Simulation summary

* Al₂SSn (space group I4̄2d, tetragonal): WC unit cell volume (16 atoms) 399.8 Å³, volume per atom 24.99 Å³
* GeBPO5 (space group Pna21): r²SCAN+rVV10 unit cell volume 437.4 Å³, number of atoms in the cell 32
* Be₁₂Ni (space group I4/mmm, tetragonal): PW91 unit cell volume (Z = 2) 208.2 Å³
* YPtCu (space group Cmcm): r²SCAN unit cell volume 223.2 Å³, number of formula units Z 4